Simulation summary

* BaSrC4 in Cm, 1 + 1 superlattice: hybrid DFT (HSE06) average distance between Sr and its 9 nearest neighbours 2.950 Å, average distance between Ba and its 9 nearest neighbours 3.058 Å